Simulation summary

Q: What does r2SCAN with HSE06 band edges give for La_Ba in Sr3BaF8 in Pm-3m, #221 (remark: further charges may be stable)?
A: The unpaired electrons (charge +1) is 0.00 and the unpaired electrons (charge 0) is 1.